DFT results

| compound | symmetry | method | unit-cell volume [Å³] | number of formula units Z |
|---|---|---|---|---|
| BaCaMo2N2 | P-4m2 | GGA-PBEsol | 111.2 | 1 |